We ran r2SCAN+U on Nb$_4$VO$_{12}$ [P1, No. 1] and found that its formation energy is -2.85 eV/atom. When Cs$_2$B$_{12}$H$_{12}$ [Fm-3, No. 202] is calculated with r2SCAN meta-GGA, the mean Bader charge (Cs) is 0.89 e, the mean Bader charge (B) is 0.50 e and the mean Bader charge (H) is -0.65 e. We ran OFR2 on zinc-blende SiC and found that its formation energy is -0.26 eV/atom. Experiment gives it a formation enthalpy of -65.3 kJ/mol, or -0.338 eV/atom (β, cubic, 298 K). When columbite-type NiNb$_2$O$_6$ is calculated with r2SCAN+U, the calculated least direct gap is 3.55 eV. In experiments on NiNb2O6 (Pbcn), the band gap is 2.2 eV (columbite-type orthorhombic).